DFT results

formula	symmetry	case	method	remark	result	experimental value
SrRuVO6	P3	-	r²SCAN	-	√⟨u²⟩ per Cartesian component for Sr at 298 K 0.096 angstrom; √⟨u²⟩ per Cartesian component for Ru at 298 K 0.076 angstrom; √⟨u²⟩ per Cartesian component for V at 298 K 0.083 angstrom; √⟨u²⟩ per Cartesian component for O at 298 K 0.097 angstrom	-
Ba2MgF6	P-3m1	(10-10) surface, 5.0 Å film	HSE	-	surface ionization potential 6.85 eV	-
Fe4Pt3Ni	I4/mmm	-	SOGGA11	-	N(E) within ~0.2 eV of E_F 0.695 states/eV per atom; spin polarisation near the Fermi level -33.76 %; highest spin magnetic moment among all atomic sites 2.747 μ_B	-
hexagonal VSi2	-	-	DFT-LDA	-	N(E) within ~0.2 eV of E_F 0.583 states/eV per atom	-
zeta-V2O5	-	-	r²SCAN	-	modulus of rigidity 37.3 GPa; E 93.6 GPa; Poisson's coefficient ν 0.25; density ρ 3.46 g/cm3; hydrostatic bulk modulus 48.9 GPa; A^U 2.0	V2O5 (Pmmn): bulk modulus = 50 GPa; V2O5 (rhombic, Pmmn): density = 3.357 g/cm³ (291 K)
HfCo3Al2	P-3m1	-	r²SCAN	-	maximum spin moment within an atomic sphere 1.07 μ_B	-
PtTiNb2S8	P3m1	+2.4% biaxial strain in the (0001) plane	r2SCAN+D3(BJ)	-	frequency of the lowest Γ-point optical mode (negative values denote imaginary frequencies) 22.34 1/cm	-
Mg14NiMnO16	Pmmm	-	r2SCAN+U	without LO-TO splitting	top zone-centre optical mode 630 1/cm	-
Sr5Al2F16	Ccce	-	r²SCAN	-	theoretical E_gap 7.93 eV	-
DyMgSn	I4/mmm	-	r²SCAN	-	vibrational free energy F_vib at T = 50 K 25 meV per atom; vibrational free energy F_vib at T = 100 K 20 meV per atom; vibrational free energy F_vib at T = 200 K -2 meV per atom; vibrational free energy F_vib at T = 298 K -36 meV per atom; vibrational free energy F_vib at T = 600 K -184 meV per atom; vibrational free energy F_vib at T = 1000 K -440 meV per atom	-
BaPt2	P6/mmm	-	r²SCAN	-	formation energy from the elements -0.85 eV atom⁻¹	-
In3Ga5Se5S3	P3m1	at a pressure of 1 GPa	rev-vdW-DF2	-	effective mass of electrons 0.10 mₑ	-
BaCu2S2	I41/amd	-	r²SCAN	-	energy separation between the two highest valence bands 0.00 eV	-
SnPb3S2Se2	Cm	-	r²SCAN	-	density ρ 7.217 g/cm3; mean nearest-neighbour (NN) spacing 2.890 angstrom; cell parameter a 14.19 angstrom; b-axis lattice constant 4.267 angstrom; c-axis lattice parameter 7.417 angstrom; β (conventional cell) 99.61 degrees	-
Mo2Pd3Pt	Pmm2	-	r²SCAN	-	V/N 14.9 Å³/atom	-
rhombohedral DyOF	-	native fluorine interstitial	r2SCAN with HSE06 band edges	4f levels left out	charge-state transition level (+/−) referenced to the VBM 1.51 eV; charge-state transition level (+/−) under the CBM 5.16 eV	-
ScTiZn4Al2	P4/mmm	-	GGA-PBEsol	-	C44 66.97 GPa; highest spin magnetic moment among all atomic sites 0.322 μ_B	-
Ca2Ru2GeSi	P4mm	-	r²SCAN	-	average Bader volume of Ca 15.2 Å^3; average Bader volume of Ru 20.3 Å^3; average Bader volume of Ge 26.8 Å^3; average Bader volume of Si 24.1 Å^3	-
Li3As11	Cm	-	r²SCAN	-	electron effective mass in a direction tilted 2 degrees from the a axis 0.27 mₑ; electron effective mass at 2° from the normal to the ab plane 0.28 mₑ; b-axis electron effective mass 0.41 mₑ	-
ZrSe3(001) [P21/m]/AgCuS(010) [Cmcm] heterostructure	-	-	r2SCAN+rVV10 with HSE06 band edges	-	valence band lineup (ZrSe3 measured from AgCuS) -0.20 eV; conduction band lineup (ZrSe3 measured from AgCuS) -0.38 eV	-
garnet-type Ca3Zn3Te2O12	-	vacancy on the calcium sublattice	r2SCAN with HSE06 band edges	-	zero-phonon line for electron capture in charge state -1 2.49 eV; Franck–Condon shift for electron capture at charge -1 1.11 eV; average phonon energy for electron capture in charge state -1 54 meV; lower-bound Huang-Rhys factor for capture of an electron by the defect with charge -1 20.7; classical ΔE_b for nonradiative electron capture at charge -1 0.43 eV; vertical emission energy for radiative electron capture by the -1 state 1.38 eV	-
SrLaPt2(100)	Amm2	SrPt termination above LaPt	r²SCAN	-	WF 2.52 eV	-
La2CuZn3	Fmmm	-	r²SCAN	-	σ_abs/V for a small spherical nanoparticle in water at λ = 400–700 nm 28 μm²/μm³; σ_abs/V for a small spherical nanoparticle in water at λ = 700–1350 nm 4.2 μm²/μm³	-
Rb3PbNp2O9	P-3m1	-	r2SCAN shifted to the HSE06 gap	-	theoretical offset of the absorption onset above the band gap 0.11 eV; optical absorption edge at 10 μm⁻¹ (direct transitions only) 2.12 eV; 589 nm absorption coefficient due to k-conserving transitions 7.0 per μm; ideal solar cell efficiency for a 0.5 μm thick absorber with direct absorption only 14.2 %	-
NaTi2(AsO4)3	R-3c	-	r²SCAN	-	As–O nearest-neighbor distance 1.67 angstrom; Ti–O nearest-neighbor distance 1.90 angstrom; Na–O nearest-neighbor distance 2.41 angstrom	-
MgAlO(PO4)	P21/c	holes	HSE06 + spin-orbit coupling	-	thermopower at 900 K for a doping level of 1e+18 cm⁻³ 838 μV/K; thermopower at 900 K for a doping level of 1e+19 cm⁻³ 639 μV/K; thermopower at 900 K for a doping level of 1e+20 cm⁻³ 441 μV/K; thermopower at 900 K for a doping level of 1e+21 cm⁻³ 243 μV/K	-
NbAs(001) [I41md] grown on TaIr3(100) [Pm-3m]	-	-	r2SCAN+rVV10	-	smallest cross-interface atomic separation 2.44 angstrom	-
RbPuSnS3	P21/m	-	r2SCAN+rVV10	-	formation energy from the elements -1.43 eV atom⁻¹	-
MnPt2Au	P4/mmm	-	r2SCAN + spin-orbit coupling	-	orbital moment μ_L of Au for spins parallel to the c axis 0.017 μ_B; orbital moment per Au atom (M ∥ a) 0.016 μ_B	-
La6Ti3S14	P3	-	r²SCAN	-	magnetic moment 0.00 μ_B/atom	-
Hf2ZrRu	P4/mmm	-	r²SCAN	-	intraband plasma frequency 4.79 eV; rms Fermi velocity ⟨v_F²⟩^(1/2) 4.65 ×10⁵ m/s; ρ_0λ product 10.4 ×10⁻¹⁶ Ω m²; smallest intraband plasma frequency 3.95 eV; largest principal plasma frequency 5.16 eV; figure of merit ρλ along the optimal transport axis 8.93 ×10⁻¹⁶ Ω m²	-
YSc2Al	Immm	-	r²SCAN	-	zz component of the Y electric-field-gradient tensor in its principal axis system 4.56 ×10²¹ V/m²; Y-site field-gradient asymmetry parameter 0.67; zz component of the Sc electric-field-gradient tensor in its principal axis system 2.01 ×10²¹ V/m²; Sc-site field-gradient asymmetry parameter 0.40; Sc quadrupolar coupling constant C_Q (absolute value) 10.7 MHz; highest-frequency Sc NQR line 2.25 MHz	-